Within DFT-HSE06, triclinic Ag2TaV2S6 (space group P-1) is found to have a computed VBM–CBM gap of 1.10 eV. Within r2SCAN+SOC, orthorhombic Fe2Rh3Pd3 (space group Pmmm) is found to have a spin magnetisation of 1.01 T. Ca2AgZnN (space group P21/m) was studied in DFT-r2SCAN, where its E_f equals -0.55 eV per atom. Within DFT-r2SCAN, amorphous Si89La6P5 oxide (remark: a learned potential made the glass) is found to have an εs of 4.707. Within DFT-r2SCAN, monoclinic SrNi2P3 (space group P2_1/c) is found to have a computed lowest direct bandgap of 0.19 eV. InP/MgSeTe (6.25% Te), pseudomorphic on InP(110) was studied in HSE06+SOC, where its valence-band offset (InP minus MgSe0.9375Te0.0625) equals 1.059 eV, its computed Eg(InP) equals 1.384 eV and its computed Eg(MgSe0.9375Te0.0625) equals 3.198 eV. Within r2SCAN+U+rVV10, monoclinic Cu3PdCl8 (space group C2/m) is found to have a net magnetic moment μ of 0.00 μB/atom. Y2ScInN4 (space group Cmmm) was studied in PET-MAD-S 1.6+D3(BJ) (machine-learned potential), where its lowest Γ-point phonon frequency excluding acoustic modes (imaginary reported as negative) equals 97.86 1/cm. Within DFT-PBEsol, tetragonal AuAlSe2 (space group I-42d) (fixed AgAlSe2 cell) (remark: doubtful: the gap is so narrow that the bands may be crossed or inverted) is found to have a computed direct band gap of 0.025 eV. Within r2SCAN+U, monoclinic MgFeAs2O7 (space group P2_1/c) is found to have a net magnetic moment μ of 0.00 μB/atom. Cr3Si/In2AsP (001) was studied in r2SCAN with HSE06 band edges (remark: this method failed a lab check: a barrier's change between two contacts on one III–V crystal; this method failed a lab check: a barrier's change between two nitrides or other such compounds on Si or Ge), where its φBn equals -0.09 eV and its φBp equals 0.84 eV. monoclinic TiV6Mo2 (space group C2/m) was studied in DFT-r2SCAN, where its net magnetic moment μ equals 0.00 μB/atom.